Calculated properties

| Crystal | Symmetry | Method | States at the Fermi level [per eV per atom] |
|---|---|---|---|
| Ni2Co4Y3 | P-6m2, no. 187 | r2SCAN | 0.67 |